{"formula": "(11-20)-oriented Hf2Ni3Si surface", "sg": "P63/mmc", "xc": "DFT-r2SCAN", "remark": "on (11−20), with the saddle 0.67 eV below the gas", "barrier to splitting gaseous H2O in r2SCAN [eV]": 0.00}
{"formula": "(11-21)-oriented Hf3Cu4Ge2 surface", "sg": "P-62m", "xc": "DFT-r2SCAN", "remark": "on the Cu side of (11−21), with the saddle 0.91 eV below the gas", "barrier to splitting gaseous H2O in r2SCAN [eV]": 0.00}
{"formula": "(10-110)-oriented Hf5N4 surface", "sg": "R-3m", "xc": "the study of a molecule's splitting in DFT (r2SCAN, on a path from the gas that only a learned potential relaxed)", "remark": "on (1 0 −1 10)", "barrier to splitting gaseous H2O in r2SCAN [eV]": 0.00}
{"formula": "(001)-oriented HfAu2 surface", "sg": "I4/mmm", "xc": "DFT-r2SCAN", "remark": "on (001), next to Au and Hf", "barrier to splitting gaseous H2O in r2SCAN [eV]": 0.75, "barrier to splitting adsorbed H2O in r2SCAN [eV]": 1.00, "transition-state energy for splitting H2O in r2SCAN [eV]": 0.75}